Calculated properties

Rb5Hg3F12 (P-62m) was studied in r²SCAN, where its plasma frequency equals 0.50 eV, its root-mean-square Fermi velocity equals 0.66 ×10⁵ m/s, its λ × ρ_0 equals 143 ×10⁻¹⁶ Ω m², its lowest plasma frequency ω_p equals 0.07 eV, its ħω_p (max) equals 0.85 eV and its resistivity × MFP along the best axis equals 49.0 ×10⁻¹⁶ Ω m².
Within r²SCAN, YNiRhGe2 (P4/nmm) is found to have a bandwidth of hyperbolic dispersion of 0.00 eV and a mean interband ε″ (800–2500 nm) of 37.